First-principles data

[r2SCAN shifted to the HSE06 gap] 4H-AlN (P63mc): photon energy hν at the 1 per micron onset of direct absorption = 5.64 eV, calculated optical absorption onset relative to Eg = 0.33 eV, photon energy hν at the 10 per micron onset of direct absorption = 6.37 eV, absorption coefficient at 589 nm from direct transitions = 0.00 per μm, ideal solar cell efficiency for a 0.5 μm thick absorber with direct absorption only = 0.0 %
[r2SCAN shifted to the HSE06 gap] β-silicon nitride: photon energy hν at the 1 per micron onset of direct absorption = 6.56 eV, calculated optical absorption onset relative to Eg = 0.79 eV, photon energy hν at the 10 per micron onset of direct absorption = 7.29 eV, absorption coefficient at 589 nm from direct transitions = 0.00 per μm, ideal solar cell efficiency for a 0.5 μm thick absorber with direct absorption only = 0.0 %
[r2SCAN shifted to the HSE06 gap with spin–orbit coupling] LaYO₂I₂ (P4mm): photon energy hν at the 1 per micron onset of direct absorption = 4.56 eV, calculated optical absorption onset relative to Eg = 0.45 eV, photon energy hν at the 10 per micron onset of direct absorption = 5.20 eV, absorption coefficient at 589 nm from direct transitions = 0.00 per μm, ideal solar cell efficiency for a 0.5 μm thick absorber with direct absorption only = 0.0 %
[r2SCAN shifted to the HSE06 gap] β-potassium hexafluoroaluminate: photon energy hν at the 1 per micron onset of direct absorption = 9.37 eV, calculated optical absorption onset relative to Eg = 0.45 eV, photon energy hν at the 10 per micron onset of direct absorption = 9.93 eV, absorption coefficient at 589 nm from direct transitions = 0.00 per μm, ideal solar cell efficiency for a 0.5 μm thick absorber with direct absorption only = 0.0 %
[r2SCAN shifted to the HSE06 gap] Li2SrTiO4 (P3121): photon energy hν at the 1 per micron onset of direct absorption = 6.42 eV, calculated optical absorption onset relative to Eg = 0.50 eV, photon energy hν at the 10 per micron onset of direct absorption = 6.59 eV, absorption coefficient at 589 nm from direct transitions = 0.00 per μm, ideal solar cell efficiency for a 0.5 μm thick absorber with direct absorption only = 0.0 %
[r2SCAN+U+rVV10 shifted to the HSE06 gap] KCoI₃ (P6₃/mmc): photon energy hν at the 1 per micron onset of direct absorption = 2.97 eV, calculated optical absorption onset relative to Eg = 0.20 eV, photon energy hν at the 10 per micron onset of direct absorption = 3.23 eV, absorption coefficient at 589 nm from direct transitions = 0.00 per μm, ideal solar cell efficiency for a 0.5 μm thick absorber with direct absorption only = 4.7 %
[r2SCAN+rVV10 shifted to the HSE06 gap] natron (Na₂CO₃·10H₂O): photon energy hν at the 1 per micron onset of direct absorption = 7.63 eV, calculated optical absorption onset relative to Eg = 1.27 eV, photon energy hν at the 10 per micron onset of direct absorption = 8.35 eV, absorption coefficient at 589 nm from direct transitions = 0.00 per μm, ideal solar cell efficiency for a 0.5 μm thick absorber with direct absorption only = 0.0 %
[r2SCAN+U shifted to the HSE06 gap] CrTa₂O₆ (C2/m): photon energy hν at the 1 per micron onset of direct absorption = 3.01 eV, calculated optical absorption onset relative to Eg = 0.16 eV, absorption coefficient at 589 nm from direct transitions = 0.00 per μm, ideal solar cell efficiency for a 0.5 μm thick absorber with direct absorption only = 4.7 %
[r2SCAN shifted to the HSE06 gap] Tl₃AgMo₂O₈ (P3̄m1): photon energy hν at the 1 per micron onset of direct absorption = 4.43 eV, calculated optical absorption onset relative to Eg = 0.24 eV, photon energy hν at the 10 per micron onset of direct absorption = 4.52 eV, absorption coefficient at 589 nm from direct transitions = 0.00 per μm, ideal solar cell efficiency for a 0.5 μm thick absorber with direct absorption only = 0.0 %
[r2SCAN shifted to the HSE06 gap] CsTmMo₂O₈ (P3̄m1) (remark: 4f levels left out): photon energy hν at the 1 per micron onset of direct absorption = 5.67 eV, calculated optical absorption onset relative to Eg = 0.11 eV, photon energy hν at the 10 per micron onset of direct absorption = 5.81 eV, absorption coefficient at 589 nm from direct transitions = 0.00 per μm, ideal solar cell efficiency for a 0.5 μm thick absorber with direct absorption only = 0.0 %
[r2SCAN+rVV10 shifted to the HSE06 gap] B3N3H3F3 (R-3c): photon energy hν at the 1 per micron onset of direct absorption = 7.98 eV, calculated optical absorption onset relative to Eg = 0.98 eV, photon energy hν at the 10 per micron onset of direct absorption = 8.12 eV, absorption coefficient at 589 nm from direct transitions = 0.00 per μm, ideal solar cell efficiency for a 0.5 μm thick absorber with direct absorption only = 0.0 %
[r2SCAN shifted to the HSE06 gap] Cs₂CdP₂O₇ (Pnma): photon energy hν at the 1 per micron onset of direct absorption = 6.11 eV, calculated optical absorption onset relative to Eg = 0.79 eV, photon energy hν at the 10 per micron onset of direct absorption = 7.19 eV, absorption coefficient at 589 nm from direct transitions = 0.00 per μm, ideal solar cell efficiency for a 0.5 μm thick absorber with direct absorption only = 0.0 %
[r2SCAN shifted to the HSE06 gap] AcPaSi₂O₈ (I4̄m2): photon energy hν at the 1 per micron onset of direct absorption = 4.33 eV, calculated optical absorption onset relative to Eg = 0.05 eV, photon energy hν at the 10 per micron onset of direct absorption = 4.46 eV, absorption coefficient at 589 nm from direct transitions = 0.00 per μm, ideal solar cell efficiency for a 0.5 μm thick absorber with direct absorption only = 0.0 %
[r2SCAN shifted to the HSE06 gap] Cs₂KEuF₆ (P1̄): photon energy hν at the 1 per micron onset of direct absorption = 7.32 eV, calculated optical absorption onset relative to Eg = 2.03 eV, photon energy hν at the 10 per micron onset of direct absorption = 8.36 eV, absorption coefficient at 589 nm from direct transitions = 0.00 per μm, ideal solar cell efficiency for a 0.5 μm thick absorber with direct absorption only = 0.0 %
[r2SCAN shifted to the HSE06 gap] CaGeF₆ (R3̄): photon energy hν at the 1 per micron onset of direct absorption = 9.39 eV, calculated optical absorption onset relative to Eg = 0.40 eV, photon energy hν at the 10 per micron onset of direct absorption = 9.72 eV, absorption coefficient at 589 nm from direct transitions = 0.00 per μm, ideal solar cell efficiency for a 0.5 μm thick absorber with direct absorption only = 0.0 %
[r2SCAN+rVV10 shifted to the HSE06 gap] AcI₂Br (Cmcm): photon energy hν at the 1 per micron onset of direct absorption = 4.21 eV, calculated optical absorption onset relative to Eg = 0.53 eV, photon energy hν at the 10 per micron onset of direct absorption = 4.71 eV, absorption coefficient at 589 nm from direct transitions = 0.00 per μm, ideal solar cell efficiency for a 0.5 μm thick absorber with direct absorption only = 0.0 %
[r2SCAN+U shifted to the HSE06 gap] NaSrCrF₆ (P2₁/c): photon energy hν at the 1 per micron onset of direct absorption = 6.11 eV, calculated optical absorption onset relative to Eg = 0.18 eV, photon energy hν at the 10 per micron onset of direct absorption = 8.63 eV, absorption coefficient at 589 nm from direct transitions = 0.00 per μm, ideal solar cell efficiency for a 0.5 μm thick absorber with direct absorption only = 0.0 %
[r2SCAN shifted to the HSE06 gap] Rb₂NaEuF₆ (I4/m): photon energy hν at the 1 per micron onset of direct absorption = 7.30 eV, calculated optical absorption onset relative to Eg = 2.09 eV, photon energy hν at the 10 per micron onset of direct absorption = 8.63 eV, absorption coefficient at 589 nm from direct transitions = 0.00 per μm, ideal solar cell efficiency for a 0.5 μm thick absorber with direct absorption only = 0.0 %
[r2SCAN+U shifted to the HSE06 gap] Sr₂Fe₂F₁₀·H₂O (Cmce): photon energy hν at the 1 per micron onset of direct absorption = 5.32 eV, calculated optical absorption onset relative to Eg = 0.22 eV, photon energy hν at the 10 per micron onset of direct absorption = 5.67 eV, absorption coefficient at 589 nm from direct transitions = 0.00 per μm, ideal solar cell efficiency for a 0.5 μm thick absorber with direct absorption only = 0.0 %
[r2SCAN+rVV10 shifted to the HSE06 gap] C₅H₄N₄S (Ibam): photon energy hν at the 1 per micron onset of direct absorption = 3.25 eV, calculated optical absorption onset relative to Eg = 0.15 eV, photon energy hν at the 10 per micron onset of direct absorption = 3.32 eV, absorption coefficient at 589 nm from direct transitions = 0.00 per μm, ideal solar cell efficiency for a 0.5 μm thick absorber with direct absorption only = 2.5 %
[r2SCAN shifted to the HSE06 gap] CsSc(SO4)2 (P-3m1): photon energy hν at the 1 per micron onset of direct absorption = 6.46 eV, calculated optical absorption onset relative to Eg = 0.25 eV, photon energy hν at the 10 per micron onset of direct absorption = 6.65 eV, absorption coefficient at 589 nm from direct transitions = 0.00 per μm, ideal solar cell efficiency for a 0.5 μm thick absorber with direct absorption only = 0.0 %
[r2SCAN+rVV10 shifted to the HSE06 gap] C₁₀H₈Br₂N₂Pd (C2/c): photon energy hν at the 1 per micron onset of direct absorption = 3.15 eV, calculated optical absorption onset relative to Eg = 0.08 eV, photon energy hν at the 10 per micron onset of direct absorption = 3.32 eV, absorption coefficient at 589 nm from direct transitions = 0.00 per μm, ideal solar cell efficiency for a 0.5 μm thick absorber with direct absorption only = 3.1 %
[r2SCAN+rVV10 shifted to the HSE06 gap] Si₂H₆Se (P4₃2₁2): photon energy hν at the 1 per micron onset of direct absorption = 4.96 eV, calculated optical absorption onset relative to Eg = 0.14 eV, photon energy hν at the 10 per micron onset of direct absorption = 5.20 eV, absorption coefficient at 589 nm from direct transitions = 0.00 per μm, ideal solar cell efficiency for a 0.5 μm thick absorber with direct absorption only = 0.0 %
[r2SCAN shifted to the HSE06 gap] Rb3Bi(PO4)2 (P-3m1): photon energy hν at the 1 per micron onset of direct absorption = 5.97 eV, calculated optical absorption onset relative to Eg = 0.75 eV, photon energy hν at the 10 per micron onset of direct absorption = 6.04 eV, absorption coefficient at 589 nm from direct transitions = 0.00 per μm, ideal solar cell efficiency for a 0.5 μm thick absorber with direct absorption only = 0.0 %
[r2SCAN shifted to the HSE06 gap] Sc₄Hf₃O₁₂ (P1̄): photon energy hν at the 1 per micron onset of direct absorption = 6.17 eV, calculated optical absorption onset relative to Eg = 0.16 eV, photon energy hν at the 10 per micron onset of direct absorption = 6.46 eV, absorption coefficient at 589 nm from direct transitions = 0.00 per μm, ideal solar cell efficiency for a 0.5 μm thick absorber with direct absorption only = 0.0 %
[r2SCAN shifted to the HSE06 gap] ZnSnF4 (C2/c): photon energy hν at the 1 per micron onset of direct absorption = 4.51 eV, calculated optical absorption onset relative to Eg = 0.33 eV, photon energy hν at the 10 per micron onset of direct absorption = 5.19 eV, absorption coefficient at 589 nm from direct transitions = 0.00 per μm, ideal solar cell efficiency for a 0.5 μm thick absorber with direct absorption only = 0.0 %
[r2SCAN+rVV10 shifted to the HSE06 gap] Cu₂MoO₄(SeO₃) (P2₁/c): photon energy hν at the 1 per micron onset of direct absorption = 3.51 eV, calculated optical absorption onset relative to Eg = 0.05 eV, photon energy hν at the 10 per micron onset of direct absorption = 3.95 eV, absorption coefficient at 589 nm from direct transitions = 0.00 per μm, ideal solar cell efficiency for a 0.5 μm thick absorber with direct absorption only = 1.2 %
[r2SCAN shifted to the HSE06 gap] LiAuCl₄ (lithium tetrachloroaurate) (C2/c): photon energy hν at the 1 per micron onset of direct absorption = 3.18 eV, calculated optical absorption onset relative to Eg = 0.11 eV, photon energy hν at the 10 per micron onset of direct absorption = 3.51 eV, absorption coefficient at 589 nm from direct transitions = 0.00 per μm, ideal solar cell efficiency for a 0.5 μm thick absorber with direct absorption only = 2.8 %
[r2SCAN shifted to the HSE06 gap] Lu(CH₃ON)₂(HCO₂)₃ (C2): photon energy hν at the 1 per micron onset of direct absorption = 6.46 eV, calculated optical absorption onset relative to Eg = 0.09 eV, photon energy hν at the 10 per micron onset of direct absorption = 6.78 eV, absorption coefficient at 589 nm from direct transitions = 0.00 per μm, ideal solar cell efficiency for a 0.5 μm thick absorber with direct absorption only = 0.0 %
[r2SCAN+rVV10 shifted to the HSE06 gap] C₁₄H₁₀Cl₂Fe₂O₄Si (C2/c): photon energy hν at the 1 per micron onset of direct absorption = 4.43 eV, calculated optical absorption onset relative to Eg = 0.04 eV, photon energy hν at the 10 per micron onset of direct absorption = 4.45 eV, absorption coefficient at 589 nm from direct transitions = 0.00 per μm, ideal solar cell efficiency for a 0.5 μm thick absorber with direct absorption only = 0.0 %
[r2SCAN+rVV10 shifted to the HSE06 gap] BaCaSe₂ (R3m): photon energy hν at the 1 per micron onset of direct absorption = 3.32 eV, calculated optical absorption onset relative to Eg = 0.49 eV, photon energy hν at the 10 per micron onset of direct absorption = 3.68 eV, absorption coefficient at 589 nm from direct transitions = 0.00 per μm, ideal solar cell efficiency for a 0.5 μm thick absorber with direct absorption only = 1.7 %
[r2SCAN shifted to the HSE06 gap] K₂SiO₂(NH₂)₂ (P2₁/c): photon energy hν at the 1 per micron onset of direct absorption = 6.28 eV, calculated optical absorption onset relative to Eg = 0.61 eV, photon energy hν at the 10 per micron onset of direct absorption = 7.08 eV, absorption coefficient at 589 nm from direct transitions = 0.00 per μm, ideal solar cell efficiency for a 0.5 μm thick absorber with direct absorption only = 0.0 %